germanium monosulfide (space group R3m); PBE; cell volume (hexagonal axes, 6 atoms) 126.8 Å³
AlInPd$_{2}$ (space group Fm$\bar{3}$m); PBEsol; unit cell volume 250.8 Å³; number of formula units Z 4
cadmium pyroniobate (space group Fd$\bar{3}$m); PBE; unit cell volume (Z = 8) 1165 Å³; volume per atom 13.24 Å³
Fe$_{4}$Rb$_{2}$Se$_{3}$S$_{3}$ (space group Pm); HSE06; cell volume 331.0 Å³; number of atoms in the cell 12
LiKGeF$_{6}$ (space group P312); r2SCAN+D3(BJ); unit cell volume (Z = 1) 128.0 Å³
CdRb$_{2}$GeI$_{6}$ (space group R$\bar{3}$); r2SCAN+rVV10; volume of the conventional unit cell (hexagonal axes) 1195 Å³; number of atoms in the cell 30
lithium iron(III) oxide (space group P4$_{1}$2$_{1}$2); r2SCAN+U; cell volume V 184.3 Å³; number of formula units Z 4; volume per atom 11.52 Å³
AgIr$_{2}$ScB$_{2}$ (space group Cmmm); HSE06; volume of the conventional unit cell (Z = 2) 164.0 Å³
AlGaCu$_{2}$S$_{4}$ (space group I$\bar{4}$); r2SCAN; unit-cell volume (16 atoms) 295.5 Å³
ZnPbSSe (space group R3m); PBEsol; cell volume (hexagonal axes, Z = 3) 262.0 Å³
BiNa$_{3}$O$_{4}$ (space group P2/c); r2SCAN; unit-cell volume 206.2 Å³; number of atoms in the cell 16
Y5BiTe4 (space group Immm); r2SCAN+rVV10; unit cell volume (Z = 2) 587.2 Å³; volume per atom 29.36 Å³
Al$_{5}$CuY (space group P4/mmm); r2SCAN; unit cell volume (Z = 1) 124.0 Å³
Ti$_{3}$Si$_{5}$C$_{8}$ (space group P3m1); SevenNet-l3i5 (machine-learned potential); unit cell volume (Z = 1) 184.3 Å³
PbC11 (space group P-6m2); GFN1-xTB (tight binding); cell volume (Z = 1) 145.2 Å³
calcium pyroantimonate (space group P3$_{1}$21); HSE06; conventional cell volume (66 atoms) 834.2 Å³
Cu$_{2}$SrLi$_{2}$P$_{2}$ (space group R$\bar{3}$m); r2SCAN+rVV10; volume of the conventional unit cell (hexagonal axes, Z = 3) 338.7 Å³
SnZrBa$_{2}$O$_{6}$ (space group P4/mmm); rSCAN; unit cell volume 144.3 Å³; number of atoms in the cell 10
TlK$_{2}$CsF$_{4}$ (space group Cm); LDA; volume of the conventional unit cell 327.8 Å³; number of formula units Z 2; volume per atom 20.49 Å³
In$_{2}$Zn$_{3}$O$_{6}$ (space group R3m); r2SCAN+rVV10; conventional cell volume (hexagonal axes) 416.0 Å³; number of formula units Z 3
PbGe3S4 (space group Pmmm); SevenNet-0 (machine-learned potential); unit cell volume (Z = 1) 175.3 Å³
Al$_{3}$PAs$_{2}$ (space group Imm2); PET-OMAD-S (machine-learned potential); unit cell volume 264.3 Å³; number of formula units Z 2
Ti$_{6}$C$_{3}$S$_{2}$ (space group C2/m); HSE06; conventional cell volume 284.8 Å³; number of formula units Z 2
CdPbS$_{2}$ (space group R$\bar{3}$m); PBEsol; volume of the unit cell (hexagonal axes, Z = 3) 270.8 Å³; volume per atom 22.57 Å³
LiCaAl (space group Pnma); PBEsol; conventional cell volume (Z = 4) 268.1 Å³
CoSnGe (space group F$\bar{4}$3m); r2SCAN+rVV10; volume of the conventional unit cell (Z = 4) 202.2 Å³; volume per atom 16.85 Å³
WSnO$_{5}$ (space group P2$_{1}$/c); r2SCAN+rVV10; unit-cell volume (28 atoms) 327.6 Å³
hexagonal-diamond germanium; PBE; volume of the conventional unit cell (4 atoms) 95.77 Å³; volume per atom 23.94 Å³
sodium peroxide (space group P6$_{3}$/mmc); PBEsol; unit cell volume 99.00 Å³; number of atoms in the cell 8; volume per atom 12.38 Å³
GaPdLa$_{2}$ (space group P4/mmm); PET-OMat-S (machine-learned potential); unit cell volume 104.0 Å³; number of formula units Z 1; volume per atom 25.99 Å³
γ-copper(I) bromide (space group F$\bar{4}$3m); revTPSS; conventional cell volume (Z = 4) 182.3 Å³
hcp cadmium; RPBE; conventional cell volume (2 atoms) 48.49 Å³